Calculated properties

orthorhombic CrIrSi [Pnma] by r²SCAN => volume of the unit cell 168.6 Å³, number of atoms in the cell 12
rhombohedral EuSrNF [R3m] by GGA-PBEsol => unit cell volume (hexagonal axes, Z = 3) 210.0 Å³
trigonal CaBePH [P3m1] by r²SCAN => cell volume (Z = 1) 54.38 Å³
orthorhombic CdMgS2 [Pmn21] by r2SCAN+D3(BJ)-ATM => unit cell volume 189.5 Å³, number of formula units Z 2
tetragonal HfAgGa2 [P4/mmm] by HSE06 => unit cell volume 69.59 Å³, number of atoms in the cell 4
LaAg2 [I4/mmm] by HSE06 => conventional cell volume 147.4 Å³, number of atoms in the cell 6, volume per atom 24.56 Å³
monoclinic Co3Ni2Cu [C2/m] by GGA-PBEsol => volume of the conventional unit cell (Z = 2) 126.3 Å³, volume per atom 10.52 Å³
tetragonal Cu2ZnSiTe4 [I-42m] by HSE06+D3 => unit-cell volume (16 atoms) 408.2 Å³, volume per atom 25.51 Å³